First-principles data

RuPt [P4/mmm, No. 123] | r2SCAN | unit-cell volume: 28.90 Å³ | number of formula units Z: 1
ZnHfO₃ [R3c, No. 161] | PBE | unit cell volume (hexagonal axes, 30 atoms): 355.7 Å³